Calculated properties

tetragonal copper manganese arsenide was studied in r2SCAN meta-GGA, where its unscreened intraband plasma energy equals 2.14 eV, its minimum unscreened plasma energy over polarizations equals 0.90 eV, its lowest plasmon excitation energy equals 16.94 eV, its absorptance averaged over the solar spectrum in the opaque limit equals 50 %, its visible light transmittance of a 10 nm film equals 20 % and its width of the photon-energy range with hyperbolic dispersion equals 0.00 eV. A (10-10) slab of Al3PtY3Ge2 (P-62m) (thickness t = 12.0 Å) was studied in HSE06 hybrid DFT, where its average DOS within approximately ±0.2 eV of the Fermi level equals 0.161 states/eV per atom.